Task: estimate the r2SCAN+DMFT at 600 K result for V$_{2}$SiO$_{4}$ (space group Pmma, orthorhombic).
Answer: share of one kind of magnetic ion in the states at the poorer edge of the gap by DMFT 92 %